When monoclinic C12H12AlCl2N in P21, No. 4 is calculated with r2SCAN+rVV10 shifted to the HSE06 gap, the static index of refraction (electronic only) is 1.78, the optical dielectric constant is 3.16, the refractive index at a wavelength of 589 nm is 1.84, the zero-frequency electronic birefringence Δn(0) is 0.099, the 589 nm birefringence is 0.115 and the constringence is 17.

We ran r2SCAN meta-GGA on rhombohedral BaZn3 in R-3m, No. 166 and found that its bulk elastic modulus is 43 GPa.